AgCuInGaTe4 (I-4) / HSE06 with spin-orbit coupling / electron density-of-states effective mass on the n side 0.17 m0 / calculated difference between the lowest direct and fundamental band gaps (E_dir − Eg) 0.00 eV